Simulation summary

At the r2SCAN+rVV10 level, ScBi₂ (No. 139) shows a spectral extent of optical hyperbolicity of 0.00 eV and an average interband ε₂ between 800 and 2500 nm of 45.
According to r2SCAN, CuSc₆S₅ (No. 12) has a spectral extent of optical hyperbolicity of 0.00 eV and an average interband ε₂ between 800 and 2500 nm of 34.
At the r2SCAN level, SrCaPd₂Al₄ (No. 38) shows a spectral extent of optical hyperbolicity of 0.00 eV and an average interband ε₂ between 800 and 2500 nm of 32.
At the r2SCAN level, Mg₁₂AuIn₃ (No. 123) shows a spectral extent of optical hyperbolicity of 0.00 eV and an average interband ε₂ between 800 and 2500 nm of 60.
According to r2SCAN, Ca3Pd2Ag (P4/mmm) has a spectral extent of optical hyperbolicity of 0.00 eV and an average interband ε₂ between 800 and 2500 nm of 33.
According to r2SCAN, La2PtCuSn4 (Amm2) has a spectral extent of optical hyperbolicity of 0.00 eV and an average interband ε₂ between 800 and 2500 nm of 36.
At the r2SCAN level, Sr₂ScAg₃Sn₄ (No. 115) shows a spectral extent of optical hyperbolicity of 0.08 eV and an average interband ε₂ between 800 and 2500 nm of 20.
According to r2SCAN, MgPt₃Zn₂ (No. 65) has a spectral extent of optical hyperbolicity of 0.00 eV and an average interband ε₂ between 800 and 2500 nm of 17.
According to r2SCAN, Ba₂CuZn₄Ga₃ (No. 115) has a spectral extent of optical hyperbolicity of 0.00 eV and an average interband ε₂ between 800 and 2500 nm of 35.
At the r2SCAN level, La6CoIn2 (C2/m) shows a spectral extent of optical hyperbolicity of 0.00 eV and an average interband ε₂ between 800 and 2500 nm of 38.
At the r2SCAN level, Ca₂LaAu₂ (No. 11) shows a spectral extent of optical hyperbolicity of 0.00 eV and an average interband ε₂ between 800 and 2500 nm of 33.
At the r2SCAN level, MgNb₃Se₆ (No. 182) shows a spectral extent of optical hyperbolicity of 0.06 eV and an average interband ε₂ between 800 and 2500 nm of 0.11.
At the r2SCAN level, Sn₅As₄P (No. 139) shows a spectral extent of optical hyperbolicity of 0.00 eV and an average interband ε₂ between 800 and 2500 nm of 5.4.
At the r2SCAN level, Y₈GeSe₄S₃ (No. 166) shows a spectral extent of optical hyperbolicity of 0.00 eV and an average interband ε₂ between 800 and 2500 nm of 16.
At the r2SCAN level, Ta₃GeC (No. 63) shows a spectral extent of optical hyperbolicity of 0.00 eV and an average interband ε₂ between 800 and 2500 nm of 39.
According to r2SCAN, Rh₅CuIn₆ (No. 10) has a spectral extent of optical hyperbolicity of 0.00 eV and an average interband ε₂ between 800 and 2500 nm of 26.
At the r2SCAN level, WPd₅Au₄ (No. 123) shows a spectral extent of optical hyperbolicity of 0.00 eV and an average interband ε₂ between 800 and 2500 nm of 48.
According to r2SCAN, Li₄RhIn (No. 11) has a spectral extent of optical hyperbolicity of 0.00 eV and an average interband ε₂ between 800 and 2500 nm of 31.
According to r2SCAN, Sr2Pd6SnAs (R-3m) has a spectral extent of optical hyperbolicity of 0.00 eV and an average interband ε₂ between 800 and 2500 nm of 26.
According to r2SCAN, Ni5Zn2Sn (I4/mmm) has a spectral extent of optical hyperbolicity of 0.00 eV and an average interband ε₂ between 800 and 2500 nm of 37.
At the r2SCAN level, In₂Ga₇Sn (No. 65) shows a spectral extent of optical hyperbolicity of 0.00 eV and an average interband ε₂ between 800 and 2500 nm of 92.
According to r2SCAN+rVV10, Ag2Te2Se3 (P-1) has a spectral extent of optical hyperbolicity of 1.91 eV and an average interband ε₂ between 800 and 2500 nm of 33.
According to r2SCAN, YIrPtGe₂ (No. 129) has a spectral extent of optical hyperbolicity of 0.00 eV and an average interband ε₂ between 800 and 2500 nm of 27.
According to r2SCAN, La₄NiIn (No. 15) has a spectral extent of optical hyperbolicity of 0.00 eV and an average interband ε₂ between 800 and 2500 nm of 50.
According to r2SCAN, Mg₂Ir₂Sn (No. 71) has a spectral extent of optical hyperbolicity of 0.00 eV and an average interband ε₂ between 800 and 2500 nm of 20.
According to r2SCAN, ScMgPd4In2 (R-3m) has a spectral extent of optical hyperbolicity of 0.00 eV and an average interband ε₂ between 800 and 2500 nm of 30.
At the r2SCAN level, Sr₃Ni₂ (No. 65) shows a spectral extent of optical hyperbolicity of 0.00 eV and an average interband ε₂ between 800 and 2500 nm of 25.
According to r2SCAN, Nb₂WAu (No. 65) has a spectral extent of optical hyperbolicity of 0.00 eV and an average interband ε₂ between 800 and 2500 nm of 42.
At the r2SCAN level, TiNbPdCu (P4mm) shows a spectral extent of optical hyperbolicity of 0.00 eV and an average interband ε₂ between 800 and 2500 nm of 31.
At the r2SCAN level, BaZnIn₄ (No. 63) shows a spectral extent of optical hyperbolicity of 0.00 eV and an average interband ε₂ between 800 and 2500 nm of 59.
At the r2SCAN level, NbVWMo₃ (No. 11) shows a spectral extent of optical hyperbolicity of 0.00 eV and an average interband ε₂ between 800 and 2500 nm of 40.
At the r2SCAN level, Mg₅AgSn₄ (No. 123) shows a spectral extent of optical hyperbolicity of 0.00 eV and an average interband ε₂ between 800 and 2500 nm of 36.